First-principles data

mBEEF run on Co₆MoNb (No. 123) finished: D(E) averaged from about 0.2 eV below to about 0.2 eV above EF = 0.749 states/eV per atom, spin polarization ratio near the Fermi energy = -44.57 %, maximum atom-resolved spin moment = 1.677 μB
hybrid DFT (HSE06) run on ordered V₃Sn₀.₅Ge₀.₅ (No. 200) (remark: doubtful: the cells may be in different spin or electronic states, so their differences needn't come from the stated change) finished: D(E) averaged from about 0.2 eV below to about 0.2 eV above EF = 0.855 states/eV per atom
DFT-PBEsol run on CuGe₄Ni (No. 166) finished: D(E) averaged from about 0.2 eV below to about 0.2 eV above EF = 0.359 states/eV per atom, G_Hill = 21.89 GPa, aggregate Young's modulus Y (VRH) = 61.59 GPa, elastic stiffness constant C11 = 142.7 GPa, elastic stiffness constant C12 = 87.42 GPa, elastic stiffness constant C13 = 100.3 GPa
r²SCAN+D3(BJ) run on Ge5Sn (I-4m2) finished: D(E) averaged from about 0.2 eV below to about 0.2 eV above EF = 0.013 states/eV per atom
mTASK run on AgSn (No. 87), (1 1 0) surface plane, t_film = 15.0 Å finished: D(E) averaged from about 0.2 eV below to about 0.2 eV above EF = 0.335 states/eV per atom
OFR2 run on Co₂Sn₃Y₃ (No. 12) finished: D(E) averaged from about 0.2 eV below to about 0.2 eV above EF = 0.633 states/eV per atom
LAK run on ordered ZrTiGe₀.₅Si₀.₅ (No. 99) finished: D(E) averaged from about 0.2 eV below to about 0.2 eV above EF = 0.819 states/eV per atom
hybrid DFT (HSE06) run on Al₇Ti (No. 225) finished: D(E) averaged from about 0.2 eV below to about 0.2 eV above EF = 0.541 states/eV per atom, elastic stiffness constant C11 = 138.0 GPa, elastic stiffness constant C12 = 77.38 GPa
DFT (LDA) run on HfInPt (No. 189) finished: D(E) averaged from about 0.2 eV below to about 0.2 eV above EF = 0.285 states/eV per atom